Simulation summary

crystal; space group; functional; conventional cell volume [Å³]; number of atoms in the cell
Pb2MoO5; C2/m; r²SCAN; 559.7; 32